Calculated properties

At the GGA-PBE level, AsGa2AlN4 (No. 115) shows a cell volume (8 atoms) of 101.7 Å³.

According to GGA-PBEsol, Ca2ZnGeO5 (No. 62) has a unit-cell volume of 460.8 Å³ and a number of atoms in the cell of 36.

According to HSEsol, CaZnSi (No. 194) has a volume of the unit cell (6 atoms) of 124.3 Å³.

At the GGA-PBEsol level, V8Cr3W (No. 12) shows a volume of the conventional unit cell (24 atoms) of 304.5 Å³.